According to r2SCAN, the (110) surface of MnAu in P4/mmm has a surface energy per unit area of 1.2 J m⁻².

At the r2SCAN level, K2InGaF6 in R-3 shows an electric field gradient (EFG) V$_{zz}$ at fluorine nuclei of 8.62 ×10²¹ V/m² and a η$_{Q}$(F) of 0.04.

At the r2SCAN+rVV10 level, AsOF3 in P1 shows a stiffness coefficient c$_{44}$ of 6.3 GPa, a stiffness coefficient c$_{55}$ of 22.3 GPa, a stiffness coefficient c$_{66}$ of 8.0 GPa, a stiffness coefficient c$_{14}$ of 2.8 GPa, a stiffness coefficient c$_{15}$ of 7.8 GPa and a stiffness coefficient c$_{16}$ of 2.6 GPa.

At the Hartree-Fock+SOC level, RhLiF$_{4}$ in Cmmm (+1.2% uniaxial strain along [010]) shows a lowest zone-centre optic mode frequency (negative when imaginary) of 84.05 cm-1.

At the r2SCAN level, InTi$_{2}$ZrC in P4/mmm shows a saturation magnetic polarisation J$_{s}$ of 0.15 T and a spin polarization P at the Fermi energy of -13 %.

At the r2SCAN level, NbZrYN$_{3}$ in P2$_{1}$/m shows an electric field gradient (EFG) V$_{zz}$ at yttrium nuclei of -1.51 ×10²¹ V/m², a η$_{Q}$(Y) of 0.01, an electric field gradient (EFG) V$_{zz}$ at zirconium nuclei of 5.13 ×10²¹ V/m², a η$_{Q}$(Zr) of 0.61, a modulus of the zirconium nuclear quadrupole coupling e²Qq/h of 21.8 MHz and a frequency of the uppermost Zr NQR line of 6.15 MHz.

At the r2SCAN level, Ag5Ge2O6 in P-31m shows a mean Bader basin volume V$_{Bader}$ of Ag of 15.9 Å³, a mean Bader basin volume V$_{Bader}$ of Ge of 6.8 Å³ and a mean Bader basin volume V$_{Bader}$ of O of 11.5 Å³.

At the r2SCAN level, GaAg$_{2}$Ca$_{5}$ in I4/mcm shows a shear elastic modulus of 15.1 GPa, a Young's modulus E of 39.4 GPa, a lateral contraction ratio ν of 0.30, a density ρ of 3.45 g/cc, a bulk modulus (K) of 32.9 GPa and a universal anisotropy index A^U of 0.35.